Simulation summary

Crystal	Symmetry	Functional	Volume of the unit cell (hexagonal axes) [Å³]	Number of atoms in the cell	Volume per atom [Å³]
Ru2Pt3	R-3m	MACE-MPA-0 (machine-learned potential)	225.0	15	15.00